| Formula | Space group | Method | Result |
|---|---|---|---|
| Mg12AgIn3 | #123 | DFT (r2SCAN) | avg. Bader charge (Mg) 1.12 e; avg. Bader charge (Ag) -3.37 e; avg. Bader charge (In) -3.35 e |
| Zr5Ru3 | #123 | DFT (r2SCAN) | avg. Bader charge (Zr) 1.04 e; avg. Bader charge (Ru) -1.65 e |
| ZnGaAlTe3Se | #1 | r²SCAN+rVV10 | avg. Bader charge (Zn) 0.64 e; avg. Bader charge (Ga) 0.79 e; avg. Bader charge (Al) 2.05 e; avg. Bader charge (Te) -0.81 e; avg. Bader charge (Se) -1.04 e |
| LaTiNbO6 | #163 | DFT (r2SCAN) | avg. Bader charge (La) 2.31 e; avg. Bader charge (Ti) 2.34 e; avg. Bader charge (Nb) 2.87 e; avg. Bader charge (O) -1.25 e |
| Li3Bi2PuSe6 | #12 | DFT (r2SCAN) | avg. Bader charge (Li) 0.91 e; avg. Bader charge (Bi) 1.17 e; avg. Bader charge (Pu) 1.74 e; avg. Bader charge (Se) -1.14 e |
| K3Nd3P4S16 | #15 | r²SCAN+rVV10 | avg. Bader charge (K) 0.85 e; avg. Bader charge (Nd) 1.98 e; avg. Bader charge (P) 1.59 e; avg. Bader charge (S) -0.93 e |
| copper thiochromite | #227 | DFT (r2SCAN) | avg. Bader charge (Cu) 0.65 e; avg. Bader charge (Cr) 1.39 e; avg. Bader charge (S) -0.86 e |
| Cs3TlF6 | I4/mmm | DFT (r2SCAN) | avg. Bader charge (Cs) 0.92 e; avg. Bader charge (Tl) 1.90 e; avg. Bader charge (F) -0.78 e |